With DFT (r2SCAN), we obtain for Ba3Zn3Ga2 (space group Cmcm) an interband ε_2 at 3 eV of 12 and an interband ε_2 at 5 eV of 4.7.